Calculated properties

Zr5Sb [Cmmm, no. 65]
functional: r2SCAN meta-GGA
imaginary part of the interband dielectric function at 0.5 eV: 88
imaginary part of the interband dielectric function at 0.75 eV: 63
imaginary part of the interband dielectric function at 1 eV: 46
imaginary part of the interband dielectric function at 1.25 eV: 36
imaginary part of the interband dielectric function at 1.5 eV: 25
imaginary part of the interband dielectric function at 2 eV: 18

Ba2FeIrO6 [P-3m1, no. 164]
functional: HSE06 hybrid DFT
calculated bandgap: 0.0 eV